Calculated properties

cubic Ir(110)/CaF2-type NiSi₂(110)
functional: r²SCAN+rVV10
work of separation per unit area: 4.99 J/m²
minimum atom–atom distance between film and substrate: 2.46 angstrom
ΔΦ (film relative to the substrate): 0.44 eV

ScInAl₂N₄ in C2/m, (100)-plane biaxial strain: +0.8%
functional: r2SCAN
lowest Γ-point phonon frequency excluding acoustic modes (imaginary reported as negative): 166.7 cm-1
Tr(κ_L)/3 at 300 K: 11.39 W/(m K)
mean κ_lat of the monoisotopic crystal at T = 300 K: 11.39 W/(m K)

C₁₂H₁₆CdN₂S₈ in C2/m
functional: r²SCAN+rVV10
remark: doubtful
directionally averaged hole effective mass (harmonic mean): 2.818 m0

Cr₂TiS₄ in Cm
functional: r2SCAN
C46: 4.1 GPa

V₁₂CoAl₃ in Pmmm
functional: r2SCAN
calculated E_gap: 0.00 eV

KNa₂P in Fm-3m
functional: SevenNet-l3i5+D3(BJ) (machine-learned potential)
remark: without LO-TO splitting
highest-frequency Γ mode without LO–TO splitting: 184 cm-1

ZnPtO₃ in R-3, T = 300 K
functional: r2SCAN
upper cut-off frequency enclosing 50% of the integrated spectral thermal conductivity κ(ω): 61 cm-1
upper cut-off frequency enclosing 90% of the integrated spectral thermal conductivity κ(ω): 153 cm-1

SrMg₉Ir₂ in I4₁/amd
functional: r2SCAN
calculated E_gap: 0.00 eV

Ca₈AuSb₅ in I-4
functional: HSE06
calculated direct gap E_g^dir: 1.35 eV
calculated E_gap with SO coupling: 0.75 eV
calculated smallest same-k valence-to-conduction gap with SOC: 1.04 eV

Ca₂Zn₃ in Immm
functional: r2SCAN
400–700 nm absorption cross section per volume of a sphere in water in the small-particle limit: 26 μm²/μm³
700–1350 nm absorption cross section per volume of a sphere in water in the small-particle limit: 4.7 μm²/μm³

Pd₅CuZn₄ in P4/mmm
functional: r2SCAN
CIELAB lightness L*: 80
CIE a*: 3
yellowness (b*): 6
metric chroma C*_ab: 7

Ca₆Ni₂Bi in Immm
functional: r2SCAN
partial DOS of Ca 3d states at E_F per eV and Ca atom: 0.35
partial DOS of Ni 3d states at E_F per eV and Ni atom: 0.40
partial DOS of Bi 6s states at E_F per eV and Bi atom: 0.008
partial DOS of Bi 6p states at E_F per eV and Bi atom: 0.18

Ba3SrMg2Si4O14 in Cm
functional: r2SCAN
electron DOS effective mass: 0.48 m0
conduction band effective density of states N_c at 300 K: 8.2e+18 cm^-3
energy separation to the next conduction band: 0.99 eV
effective hole mass: 7.5 m0
hole density-of-states effective mass: 10 m0
effective valence band density of states (300 K): 8.1e+20 cm^-3

orthorhombic calcium zirconate
functional: revPBE
elastic constant C33: 242 GPa
elastic constant C44: 78.2 GPa
elastic constant C66: 85.4 GPa

Au₂CdSiTe₄ in I-42m
functional: r2SCAN
lowest Γ-point phonon frequency excluding acoustic modes (imaginary reported as negative): 11.01 cm-1

Ni2IrInB in P4/mmm
functional: r2SCAN
imaginary part of the dielectric constant due to interband transitions at 0.5 eV: 20
imaginary part of the dielectric constant due to interband transitions at 0.75 eV: 26
imaginary part of the dielectric constant due to interband transitions at 1 eV: 26
imaginary part of the dielectric constant due to interband transitions at 1.25 eV: 26
imaginary part of the dielectric constant due to interband transitions at 1.5 eV: 23
imaginary part of the dielectric constant due to interband transitions at 2 eV: 18

Hf₃TiN₄ in R-3m
functional: r2SCAN
mean Hf on-site force constant: 240 N/m
mean Ti on-site force constant: 142 N/m
mean N on-site force constant: 212 N/m

Y2Al3 in Cmcm
functional: PBEsol
N(E) within ~0.2 eV of E_F: 0.752 states/eV per atom
G_Hill: 52.31 GPa
VRH Young's modulus: 126.4 GPa
ν_H: 0.209
polycrystalline longitudinal sound velocity: 5.986 km/s
polycrystalline shear wave velocity: 3.632 km/s

α-W(110)/B2 YbIn(110)
functional: r²SCAN+rVV10
work of separation per unit area: 2.99 J/m²
minimum atom–atom distance between film and substrate: 2.84 angstrom
ΔΦ (film relative to the substrate): 1.46 eV

NaLiAgBi in F-43m
functional: PET-MAD-S 1.6 (machine-learned potential)
volume: 21.4 A^3/atom

InGaVF₆ in P312
functional: r²SCAN+U and HSE06
max. longitudinal piezo coefficient e: 0.05 C/m2
largest longitudinal piezoelectric charge coefficient: 1.4 pC/N
maximum shear piezoelectric response d_shear: 3.3 pC/N
magnitude of d_h: 0.0 pC/N
highest longitudinal piezoelectric coefficient g: 19.8 mV m/N
maximum thickness-mode electromechanical coupling coefficient k_t²: 0.0 %

FeS₆F₂ in P-1
functional: r²SCAN+rVV10
remark: has imaginary modes; without LO-TO splitting
highest-frequency Γ mode without LO–TO splitting: 512 cm-1

Mg₂ScPd₃ in P4/mmm
functional: HSE06
lowest Γ-point phonon frequency excluding acoustic modes (imaginary reported as negative): 87.91 cm-1

Ca₃RhCu in P2₁/m
functional: PBEsol
N(E) within ~0.2 eV of E_F: 0.388 states/eV per atom

C₂₂H₂₈MnN₄O₆ in P-1
functional: r²SCAN+rVV10
magnetic moment at the Mn site: 4.23 μ_B

Ba₂LaMnSe₅ in Cmc2₁
functional: r²SCAN+rVV10
C11: 82.0 GPa
C12: 32.0 GPa
C13: 32.3 GPa
C22: 46.4 GPa
C23: 31.3 GPa
C33: 49.6 GPa

ZrTiSi in Ima2
functional: PET-MAD-S 1.6 (machine-learned potential)
G_Hill: 77.77 GPa
VRH Young's modulus: 190.3 GPa
ν_H: 0.223
polycrystalline longitudinal sound velocity: 6.453 km/s
polycrystalline shear wave velocity: 3.851 km/s
Debye temperature Θ_D from the average sound velocity: 487.4 K

PtO₂/In2Se3-tet heterobilayer
functional: r²SCAN+rVV10
E_b: 14.24 meV/Å²
d_int: 3.008 angstrom

tetragonal Ta₂Se(001)/hexagonal CaIn₂P₂(0001) Schottky contact
functional: r²SCAN+rVV10 with HSE06 band edges
remark: this method failed a lab check: a barrier's change between two metals on one substrate
n-type barrier height: 0.99 eV
p-type barrier height: 0.15 eV

Ca3Al2P4 in C2/c
functional: a model fitted to full electron-phonon transport (PBEsol, on bands fitted to HSE06's)
p-type PF_max (averaged over directions, model fitted to full electron-phonon matrix elements): 4.2 μW/(cm K²)
maximum n-type power factor (direction-averaged, from a model fitted to full matrix elements): 4.3 μW/(cm K²)

L12 AgCu₃ in Pm-3m
functional: mBEEF
formation energy from the elements: 0.08 eV per atom

IrVSe₄ in Cm
functional: r²SCAN+rVV10
absorptance averaged over the solar spectrum in the opaque limit: 60 %
daylight transmission at 10 nm thickness: 31 %
hyperbolic bandwidth: 0.00 eV
average interband contribution to Im(ε) in the 800–2500 nm range: 9.1